Calculated properties

Task: estimate the DFT-r2SCAN result for orthorhombic La3Ir5Al6 (space group Pmmn).
Answer: electrons per atom (filled shells, Al 3p) 2.0 and band centre from the Fermi level (filled shells, Al 3p) -3.59 eV

Q: What does DFT-r2SCAN give for tetragonal Hf2MoGa (space group P4/mmm)?
A: The electrons per atom (filled shells, Hf 5d) is 3.0, the band centre from the Fermi level (filled shells, Hf 5d) is -1.90 eV, the electrons per atom (filled shells, Mo 4d) is 5.4, the band centre from the Fermi level (filled shells, Mo 4d) is -1.60 eV, the electrons per atom (filled shells, Ga 4s) is 1.1 and the band centre from the Fermi level (filled shells, Ga 4s) is -6.79 eV.

Q: What does DFT-r2SCAN give for monoclinic Zr3NiBi (space group P2_1/m)?
A: The electrons per atom (filled shells, Zr 4d) is 3.1, the band centre from the Fermi level (filled shells, Zr 4d) is -1.81 eV, the electrons per atom (filled shells, Ni 3d) is 8.7, the band centre from the Fermi level (filled shells, Ni 3d) is -2.62 eV, the electrons per atom (filled shells, Bi 6s) is 1.6 and the band centre from the Fermi level (filled shells, Bi 6s) is -11.73 eV.

Task: estimate the DFT-r2SCAN result for orthorhombic ordered AuIn1.5Ga4.5 (space group Immm).
Answer: electrons per atom (filled shells, Ga 4s) 1.2, band centre from the Fermi level (filled shells, Ga 4s) -5.99 eV, electrons per atom (filled shells, Ga 4p) 2.0 and band centre from the Fermi level (filled shells, Ga 4p) -3.98 eV

Q: What does r2SCAN+rVV10 give for monoclinic PtTe2F (space group C2/m)?
A: The electrons per atom (filled shells, Pt 5d) is 8.9, the band centre from the valence band top (filled shells, Pt 5d) is -3.84 eV, the electrons per atom (filled shells, Te 5s) is 1.9, the band centre from the valence band top (filled shells, Te 5s) is -11.42 eV, the electrons per atom (filled shells, Te 5p) is 3.7 and the band centre from the valence band top (filled shells, Te 5p) is -3.40 eV.

Q: What does DFT-r2SCAN give for Ba2Rh2Sn (space group C2/c)?
A: The electrons per atom (filled shells, Sn 5p) is 3.1 and the band centre from the Fermi level (filled shells, Sn 5p) is -2.45 eV.

Task: estimate the DFT-r2SCAN result for monoclinic ordered Sr2MgW0.4Mo0.6O6 (space group C2/m).
Answer: electrons per atom (filled shells, W 5d) 3.1, band centre from the valence band top (filled shells, W 5d) -4.19 eV, electrons per atom (filled shells, Mo 4d) 3.3, band centre from the valence band top (filled shells, Mo 4d) -4.20 eV, electrons per atom (filled shells, O 2p) 5.1 and band centre from the valence band top (filled shells, O 2p) -2.04 eV

Q: What does r2SCAN+U give for YBiFe2O6 (space group R3)?
A: The electrons per atom (filled shells, Y 4d) is 1.1, the band centre from the valence band top (filled shells, Y 4d) is -3.38 eV, the electrons per atom (filled shells, Bi 6s) is 1.8, the band centre from the valence band top (filled shells, Bi 6s) is -8.32 eV, the electrons per atom (filled shells, Bi 6p) is 1.3 and the band centre from the valence band top (filled shells, Bi 6p) is -3.91 eV.

Task: estimate the DFT-r2SCAN result for cubic Pt6Cu2B (space group Fm-3m).
Answer: electrons per atom (filled shells, Pt 5d) 9.0, band centre from the Fermi level (filled shells, Pt 5d) -3.35 eV, electrons per atom (filled shells, Cu 3d) 9.8, band centre from the Fermi level (filled shells, Cu 3d) -1.87 eV, electrons per atom (filled shells, B 2p) 2.5 and band centre from the Fermi level (filled shells, B 2p) -6.03 eV

Task: estimate the DFT-r2SCAN result for La12Ni6P (space group Im-3).
Answer: electrons per atom (filled shells, La 5d) 2.3, band centre from the Fermi level (filled shells, La 5d) -1.70 eV, electrons per atom (filled shells, La 4f) 0.2, band centre from the Fermi level (filled shells, La 4f) -1.49 eV, electrons per atom (filled shells, Ni 3d) 8.8 and band centre from the Fermi level (filled shells, Ni 3d) -2.17 eV

Q: What does r2SCAN+rVV10 give for monoclinic RuPdSb6 (space group C2/m)?
A: The electrons per atom (filled shells, Sb 5p) is 3.2 and the band centre from the Fermi level (filled shells, Sb 5p) is -3.20 eV.

Q: What does DFT-r2SCAN give for tetragonal Fe4RuIr5 (space group P4/mmm)?
A: The electrons per atom (filled shells, Fe 3d) is 6.5, the band centre from the Fermi level (filled shells, Fe 3d) is -3.59 eV, the electrons per atom (filled shells, Ru 4d) is 7.2, the band centre from the Fermi level (filled shells, Ru 4d) is -3.29 eV, the electrons per atom (filled shells, Ir 5d) is 8.0 and the band centre from the Fermi level (filled shells, Ir 5d) is -3.50 eV.

Task: estimate the DFT-r2SCAN result for tetragonal La2Ag3InAl4 (space group P-4m2).
Answer: electrons per atom (filled shells, La 5d) 2.2, band centre from the Fermi level (filled shells, La 5d) -1.91 eV, electrons per atom (filled shells, La 4f) 0.1, band centre from the Fermi level (filled shells, La 4f) -1.54 eV, electrons per atom (filled shells, Ag 4d) 9.7 and band centre from the Fermi level (filled shells, Ag 4d) -5.52 eV

Q: What does r2SCAN+rVV10 give for monoclinic K3CePu2Se6 (space group C2/m)?
A: The electrons per atom (filled shells, Pu 5f) is 5.3, the band centre from the valence band top (filled shells, Pu 5f) is -1.13 eV, the electrons per atom (filled shells, Se 4p) is 4.7 and the band centre from the valence band top (filled shells, Se 4p) is -2.77 eV.

Task: estimate the r2SCAN+rVV10 result for monoclinic C32H30Cl2N6Pd (space group C2).
Answer: electrons per atom (filled shells, N 2p) 2.9, band centre from the valence band top (filled shells, N 2p) -5.90 eV, electrons per atom (filled shells, H 1s) 0.7, band centre from the valence band top (filled shells, H 1s) -5.74 eV, electrons per atom (filled shells, Pd 4d) 8.8 and band centre from the valence band top (filled shells, Pd 4d) -1.42 eV

Q: What does DFT-r2SCAN give for cubic VFe2Ru (space group F-43m)?
A: The electrons per atom (filled shells, V 3d) is 3.8, the band centre from the Fermi level (filled shells, V 3d) is -2.58 eV, the electrons per atom (filled shells, Fe 3d) is 6.7, the band centre from the Fermi level (filled shells, Fe 3d) is -2.89 eV, the electrons per atom (filled shells, Ru 4d) is 7.4 and the band centre from the Fermi level (filled shells, Ru 4d) is -3.21 eV.

Q: What does r2SCAN+U give for Ag4NiTeO6 (space group P-1)?
A: The electrons per atom (filled shells, Te 5p) is 1.3, the band centre from the valence band top (filled shells, Te 5p) is -6.42 eV, the electrons per atom (filled shells, O 2p) is 5.1 and the band centre from the valence band top (filled shells, O 2p) is -3.74 eV.

Q: What does DFT-r2SCAN give for orthorhombic ReAl6 (space group Cmcm)?
A: The electrons per atom (filled shells, Re 5d) is 6.6, the band centre from the Fermi level (filled shells, Re 5d) is -2.69 eV, the electrons per atom (filled shells, Al 3p) is 2.1 and the band centre from the Fermi level (filled shells, Al 3p) is -4.19 eV.

Task: estimate the DFT-r2SCAN result for rhombohedral SrAu6Ga (space group R-3m).
Answer: electrons per atom (filled shells, Au 5d) 9.7, band centre from the Fermi level (filled shells, Au 5d) -4.37 eV, electrons per atom (filled shells, Ga 4s) 1.4, band centre from the Fermi level (filled shells, Ga 4s) -7.02 eV, electrons per atom (filled shells, Ga 4p) 2.5 and band centre from the Fermi level (filled shells, Ga 4p) -3.86 eV

Task: estimate the DFT-r2SCAN result for tetragonal La2RhIrB2N2 (space group P-4m2).
Answer: electrons per atom (filled shells, Ir 5d) 7.9, band centre from the Fermi level (filled shells, Ir 5d) -3.18 eV, electrons per atom (filled shells, B 2p) 2.1, band centre from the Fermi level (filled shells, B 2p) -4.69 eV, electrons per atom (filled shells, N 2p) 4.0 and band centre from the Fermi level (filled shells, N 2p) -3.75 eV

Q: What does DFT-r2SCAN give for Na2HgPdF6 (space group P1)?
A: The electrons per atom (filled shells, Hg 5d) is 9.9, the band centre from the valence band top (filled shells, Hg 5d) is -5.46 eV, the electrons per atom (filled shells, Pd 4d) is 8.4, the band centre from the valence band top (filled shells, Pd 4d) is -1.23 eV, the electrons per atom (filled shells, F 2p) is 5.7 and the band centre from the valence band top (filled shells, F 2p) is -3.95 eV.

Task: estimate the DFT-r2SCAN result for KCa2NpO6 (space group R3).
Answer: electrons per atom (filled shells, K 3p) 6.0, band centre from the valence band top (filled shells, K 3p) -11.34 eV, electrons per atom (filled shells, Np 6d) 1.8, band centre from the valence band top (filled shells, Np 6d) -2.98 eV, electrons per atom (filled shells, Np 5f) 3.5 and band centre from the valence band top (filled shells, Np 5f) -1.75 eV

Task: estimate the DFT-r2SCAN result for cubic MnPdPtAl (space group F-43m).
Answer: electrons per atom (filled shells, Al 3p) 2.4 and band centre from the Fermi level (filled shells, Al 3p) -4.18 eV

Task: estimate the r2SCAN+rVV10 result for tetragonal K2MnGeSe4 (space group I-42m).
Answer: electrons per atom (filled shells, K 3p) 6.0, band centre from the valence band top (filled shells, K 3p) -13.58 eV, electrons per atom (filled shells, Mn 3d) 5.3, band centre from the valence band top (filled shells, Mn 3d) -2.48 eV, electrons per atom (filled shells, Ge 4s) 1.3 and band centre from the valence band top (filled shells, Ge 4s) -9.21 eV

Q: What does DFT-r2SCAN give for monoclinic RbH2PO3 (space group P2_1/c)?
A: The electrons per atom (filled shells, O 2p) is 5.1 and the band centre from the valence band top (filled shells, O 2p) is -2.04 eV.

Task: estimate the DFT-r2SCAN result for orthorhombic Mg5Ni6Ge (space group Immm).
Answer: electrons per atom (filled shells, Ni 3d) 9.1, band centre from the Fermi level (filled shells, Ni 3d) -1.79 eV, electrons per atom (filled shells, Ge 4s) 1.5, band centre from the Fermi level (filled shells, Ge 4s) -9.71 eV, electrons per atom (filled shells, Ge 4p) 3.6 and band centre from the Fermi level (filled shells, Ge 4p) -4.31 eV

Task: estimate the DFT-r2SCAN result for monoclinic MgMnPa2O8 (space group C2).
Answer: electrons per atom (filled shells, O 2p) 4.8 and band centre from the valence band top (filled shells, O 2p) -2.35 eV

Q: What does DFT-r2SCAN give for hexagonal Cs3Ga2F9 (space group P6_3/mmc)?
A: The electrons per atom (filled shells, Cs 5p) is 5.9, the band centre from the valence band top (filled shells, Cs 5p) is -3.96 eV, the electrons per atom (filled shells, Ga 4s) is 0.4, the band centre from the valence band top (filled shells, Ga 4s) is -4.43 eV, the electrons per atom (filled shells, Ga 4p) is 0.6 and the band centre from the valence band top (filled shells, Ga 4p) is -2.63 eV.

Q: What does DFT-r2SCAN give for monoclinic V2NiSi2 (space group C2/m)?
A: The electrons per atom (filled shells, V 3d) is 4.0, the band centre from the Fermi level (filled shells, V 3d) is -1.97 eV, the electrons per atom (filled shells, Ni 3d) is 8.9, the band centre from the Fermi level (filled shells, Ni 3d) is -2.87 eV, the electrons per atom (filled shells, Si 3p) is 3.1 and the band centre from the Fermi level (filled shells, Si 3p) is -4.32 eV.

Q: What does DFT-r2SCAN give for hexagonal Hf3Zr3CoAs2 (space group P-62m)?
A: The electrons per atom (filled shells, As 4s) is 1.5, the band centre from the Fermi level (filled shells, As 4s) is -11.75 eV, the electrons per atom (filled shells, As 4p) is 3.7 and the band centre from the Fermi level (filled shells, As 4p) is -3.88 eV.

Task: estimate the r2SCAN+rVV10 result for triclinic CuIBr3 (space group P-1).
Answer: electrons per atom (filled shells, Cu 3d) 9.5, band centre from the valence band top (filled shells, Cu 3d) -2.42 eV, electrons per atom (filled shells, I 5p) 4.8, band centre from the valence band top (filled shells, I 5p) -2.47 eV, electrons per atom (filled shells, Br 4p) 5.3 and band centre from the valence band top (filled shells, Br 4p) -2.61 eV

Q: What does r2SCAN+U give for triclinic Cu2Fe3Nb(PO4)6 (space group P1)?
A: The electrons per atom (filled shells, P 3p) is 1.0, the band centre from the valence band top (filled shells, P 3p) is -5.28 eV, the electrons per atom (filled shells, O 2p) is 5.1 and the band centre from the valence band top (filled shells, O 2p) is -3.09 eV.